| Crystal | Symmetry | Method | Result |
|---|---|---|---|
| Ga2NAs | R3m | PBE+D3 | volume of the conventional unit cell (hexagonal axes) 206.4 Å³; number of formula units Z 3 |
| Hf2Ga | I4/mcm | DFT (PBEsol) | volume of the conventional unit cell 231.4 Å³; number of formula units Z 4; volume per atom 19.28 Å³ |
| Cr2FeC6Sb2Te2 | P-3m1 | DFT (r2SCAN) | volume of the conventional unit cell 241.7 Å³; number of formula units Z 1 |
| PdNbSe | P2_13 | DFT (r2SCAN) | volume of the conventional unit cell 231.0 Å³; number of formula units Z 4 |
| Ba3VTe4Br | I4/mcm | DFT (PBE) | volume of the conventional unit cell (Z = 4) 1320 Å³; volume per atom 36.68 Å³ |
| Y2SnS | I4_1/amd | DFT (r2SCAN) | volume of the conventional unit cell 415.7 Å³; number of atoms in the cell 16; volume per atom 25.98 Å³ |
| AuCu2PSe4 | I-42m | DFT (r2SCAN) | volume of the conventional unit cell (Z = 2) 345.5 Å³ |
| EuRhB | P4/nmm | DFT (r2SCAN) | volume of the conventional unit cell (6 atoms) 118.1 Å³ |
| BaAl2O4 | Ama2 | r²SCAN+D4 | volume of the conventional unit cell (28 atoms) 412.1 Å³ |
| Ti2Se3 | R-3c | DFT (r2SCAN) | volume of the conventional unit cell (hexagonal axes) 621.9 Å³; number of formula units Z 6; volume per atom 20.73 Å³ |
| Mg2ZrPt3 | P4/mmm | DFT (r2SCAN) | volume of the conventional unit cell 98.48 Å³; number of atoms in the cell 6 |
| C7F5N | Pc | r²SCAN+rVV10 | volume of the conventional unit cell (26 atoms) 317.6 Å³ |
| Ge2TeSe | Pm | HSEsol | volume of the conventional unit cell 101.7 Å³; number of formula units Z 1 |
| CsAu2Sn2 | P-3m1 | DFT (r2SCAN) | volume of the conventional unit cell (Z = 1) 166.9 Å³ |
| TiCu2P | I4_1/amd | DFT (r2SCAN) | volume of the conventional unit cell 406.1 Å³; number of formula units Z 8; volume per atom 12.69 Å³ |
| nickeline (NiAs) | - | DFT (PBEsol) | volume of the conventional unit cell (Z = 2) 55.56 Å³; volume per atom 13.89 Å³ |
| K2SrC2O6 | R-3m | MACE-MPA-0 (machine-learned potential) | volume of the conventional unit cell (hexagonal axes) 517.3 Å³; number of atoms in the cell 33 |
| HgGeS | Cmcm | DFT (PBEsol) | volume of the conventional unit cell (12 atoms) 286.6 Å³ |
| Zr2InAl | P4/mmm | DFT (r2SCAN) | volume of the conventional unit cell (4 atoms) 82.32 Å³ |
| Mg4As2Se | P-6m2 | revPBE+D3(BJ) | volume of the conventional unit cell 188.6 Å³; number of formula units Z 1; volume per atom 26.94 Å³ |
| AlSb | I-4m2 | DFT (r2SCAN) | volume of the conventional unit cell (Z = 2) 93.02 Å³ |
| AuOF | P2_12_12_1 | r²SCAN+D4 | volume of the conventional unit cell (12 atoms) 165.6 Å³ |
| Ca4YScN4 | P2/m | DFT (r2SCAN) | volume of the conventional unit cell 189.5 Å³; number of atoms in the cell 10; volume per atom 18.95 Å³ |
| ZrTiCo2As2 | P-4m2 | DFT (r2SCAN) | volume of the conventional unit cell (6 atoms) 92.23 Å³ |
| RhIn4 | P4/mmm | DFT (r2SCAN) | volume of the conventional unit cell 121.2 Å³; number of atoms in the cell 5; volume per atom 24.25 Å³ |
| CoCu | Imma | MEAM (force field) | volume of the conventional unit cell (16 atoms) 186.1 Å³; volume per atom 11.63 Å³ |
| NbTi3Se6Te2 | P3m1 | r²SCAN+D3(BJ) | volume of the conventional unit cell 282.5 Å³; number of formula units Z 1 |
| Rb3ClBr2 | Immm | vdW-DF2 | volume of the conventional unit cell 490.5 Å³; number of atoms in the cell 12 |
| Ti3Ga | I4/mmm | DFT (r2SCAN) | volume of the conventional unit cell (8 atoms) 131.0 Å³ |
| elpasolite Cs2LiYCl6 | Fm-3m | DFT (PBE) | volume of the conventional unit cell 1195 Å³; number of atoms in the cell 40 |
| In5Ga3N8 | Cm | HISS | volume of the conventional unit cell 432.9 Å³; number of formula units Z 2 |
| Sr3PbAl2Sb2O12 | P-4m2 | DFT (r2SCAN) | volume of the conventional unit cell (Z = 1) 236.2 Å³ |